Simulation summary

| Crystal | Space group | Method | Remark | Result |
|---|---|---|---|---|
| rhombohedral Li3Ta2S4Cl | R-3m | r2SCAN meta-GGA | - | total spin moment 0.00 μB/formula unit |
| trigonal MgGeBi2 | P-3m1 | r2SCAN+rVV10 | - | total magnetic moment 0.00 μB per formula unit |
| orthorhombic SmPdGa | Pnma | r2SCAN meta-GGA | 4f moments left out | net moment 0.00 μB per formula unit |
| orthorhombic TaMoB | Cmcm | r2SCAN meta-GGA | - | total spin moment 0.00 μB per formula unit |